## tetragonal CoNi$_{2}$Ru$_{3}$Si$_{3}$ in I-4m2
AM05 results
remark: another spin order may be lower
magnetic moment per formula unit: 1.81 μB

## hexagonal BiRhTh in P6$_{3}$mc
r2SCAN+rVV10 results
M$_{tot}$ per f.u.: 0.00 Bohr magnetons

## tetragonal AcLiO$_{4}$Zr in P4/nmm
DFT (PBEsol) results
total spin moment: 0.00 μB per formula unit

## rhombohedral Cu$_{2}$GaSr in R-3m
r2SCAN+rVV10 results
M$_{tot}$ per f.u.: 0.00 Bohr magnetons